IrPt2Cu [Cmmm] / r2SCAN meta-GGA / real part of the dielectric function at 633 nm: -19 / Im(ε) at 633 nm: 22
Pd7GaAs2 [I4/mmm] / r2SCAN meta-GGA / real part of the dielectric function at 633 nm: -8.6 / Im(ε) at 633 nm: 23